First-principles data

Calculations on Cu2HfIn(100) (space group Fm-3m) (top layer half a plane of Cu, then HfIn) with r2SCAN meta-GGA yield a tensile surface stress averaged over directions of 1.7 N/m.

With r2SCAN+rVV10, we obtain for AgInAl4Se8(100) (space group C2) (top layer Se, then AlSe and AgInAl2Se4) a tensile surface stress averaged over directions of 0.5 N/m.